Simulation summary

Formula & Symmetry & Functional & Result \\
\hline
BaAg$_2$ZrBr$_8$ & P-1 & r2SCAN+rVV10 & volume 31.2 Å³ per atom \\
Cr2TiS4 & C2/m & DFT (r2SCAN) & net magnetic moment 1.14 μB per atom \\
Au$_3$In$_3$Sb & R-3 & HSEsol & theoretical band gap 0.00 eV \\
AlTi$_2$V$_2$S$_8$ & Imm2 & DFT (r2SCAN) & band centre from the valence band top (filled shells, S 3p) -3.44 eV \\